Calculations on ScCsO2 (Cmce, no. 64) with HSE06 hybrid DFT yield a volume of the conventional unit cell (Z = 8) of 722.6 Å³.

Calculations on C15 Ni2Y with DFT (PBEsol) yield a volume of the conventional unit cell of 353.2 Å³ and a number of formula units Z of 8.

With MACE-MPA-0 (machine-learned potential), we obtain for Ni3Ir3Hf2 (Pmmm, no. 47) a volume of the conventional unit cell of 115.8 Å³ and a number of formula units Z of 1.

With MACE-MPA-0 (machine-learned potential), we obtain for LaAgOSe (P4/nmm) a volume of the conventional unit cell (Z = 2) of 161.1 Å³.

With r2SCAN meta-GGA, we obtain for CmB6 (Pm-3m, no. 221) a volume of the conventional unit cell of 69.37 Å³, a number of atoms in the cell of 7 and a volume per atom of 9.910 Å³.

Calculations on NbBaAsO6 (P312, no. 149) with SCAN yield a volume of the conventional unit cell of 133.3 Å³ and a number of formula units Z of 1.

Calculations on 3R-GaSe with PBE+D4 yield a volume of the conventional unit cell (hexagonal axes, 12 atoms) of 288.6 Å³ and a volume per atom of 24.05 Å³.

With DFT (PBEsol), we obtain for AgCu3Li4S4 (I-42m, no. 121) a volume of the conventional unit cell (24 atoms) of 353.6 Å³.